DFT results

[LDA] Rb4IF3 [Pm-3m]: hole conductivity effective mass (directional harmonic mean) = 0.778 m_0, Hill shear modulus = 10.12 GPa, Young's modulus (Voigt–Reuss–Hill average) = 26.19 GPa, highest Gamma-point phonon wavenumber of the calculated cell = 201.6 cm⁻¹, VRH Poisson's ratio = 0.294, isotropic aggregate VP = 3.095 km/s
[LDA] ceria (CeO2) [Fm-3m]: hole conductivity effective mass (directional harmonic mean) = 1.312 m_0
[PBEsol] BeMgSe₂ [#156]: hole conductivity effective mass (directional harmonic mean) = 0.529 m_0
[PBEsol] LiNaN₂O₆ [#148] (remark: doubtful): hole conductivity effective mass (directional harmonic mean) = 7.883 m_0
[PBEsol] HfSiC₂ [#156], under uniaxial strain of -1.6% in the [1-100] direction (remark: doubtful): hole conductivity effective mass (directional harmonic mean) = 0.718 m_0
[PBE+D3(BJ)] ZnO [F-43m], +2.4% uniaxial strain along [110], other dimensions held: hole conductivity effective mass (directional harmonic mean) = 0.339 m_0, strain energy Es = 4.012 meV atom⁻¹, σ_uniaxial (tensile > 0) = 4.826 GPa; vs experiment: unstrained ZnO (wurtzite, P63mc): hole mass = 0.59 m_e (single value)
[GFN1-xTB (tight binding)] wurtzite SiGe [P63mc], -1.6% biaxial strain in the (0001) plane: hole conductivity effective mass (directional harmonic mean) = 0.278 m_0, strain energy Es = 6.365 meV atom⁻¹, mean biaxial stress (tension positive) = -2.821 GPa
[PBEsol] MgNaAs [#129], +2% (001) biaxial strain, out-of-plane dimension fixed (remark: doubtful): hole conductivity effective mass (directional harmonic mean) = 0.238 m_0
[LDA] Zn₂SeTe [#115]: hole conductivity effective mass (directional harmonic mean) = 0.189 m_0
[PBE] antifluorite Li2Se [Fm-3m], at 3 GPa: hole conductivity effective mass (directional harmonic mean) = 0.550 m_0
[MS2] cassiterite (SnO₂): hole conductivity effective mass (directional harmonic mean) = 1.434 m_0
[PBE] Zn₄S₃Se [#156]: hole conductivity effective mass (directional harmonic mean) = 0.388 m_0
[PBE+D3(BJ)] SnZnBr₆ [#146] (remark: doubtful): hole conductivity effective mass (directional harmonic mean) = 1.184 m_0
[PBE] GaYN₂ [#156], -1% (0001) biaxial strain (remark: doubtful): hole conductivity effective mass (directional harmonic mean) = 4.350 m_0
[AM05+SOC] HfPtSi [F-43m], +2.4% biaxial strain in the (001) plane, other dimensions held: hole conductivity effective mass (directional harmonic mean) = 0.393 m_0, strain energy Es = 23.94 meV atom⁻¹, mean biaxial stress (tension positive) = 8.390 GPa
[optB88-vdW] NaNCO [R3m], +1% biaxial strain in the (0001) plane: hole conductivity effective mass (directional harmonic mean) = 2.430 m_0